Computed values

Q: What does r2SCAN+rVV10 give for Ac<sub>4</sub>Ga<sub>2</sub>AsN<sub>5</sub> [C2/c, #15]?
A: The total magnetic moment per formula unit is 0.00 μB.